Calculated properties

Crystal	Symmetry	Method	Result
CdZn3Se4	Amm2	SevenNet-l3i5 (machine-learned potential)	unit cell volume (16 atoms) 423.3 Å³
hexagonal CsTi3Sb5	P6/mmm	GGA-PBE	conventional cell volume (9 atoms) 274.3 Å³; volume per atom 30.48 Å³
wurtzite AlN	P6_3mc	r²SCAN+D4	unit cell volume 41.20 Å³; number of formula units Z 2
tetragonal La4Bi2O	P4/nmm	r²SCAN+rVV10	volume of the conventional unit cell 416.2 Å³; number of formula units Z 2
orthorhombic Li3Fe6Ge4	Immm	r²SCAN	cell volume 355.7 Å³; number of formula units Z 2
GeSnO4	P21/m	RPBE	cell volume V 159.5 Å³; number of formula units Z 2
tetragonal Sr2Ir4SnAs3	P-4m2	r²SCAN	cell volume V 194.2 Å³; number of formula units Z 1
orthorhombic Y3Mg2Au3Sn	Amm2	r²SCAN	unit cell volume (Z = 2) 408.2 Å³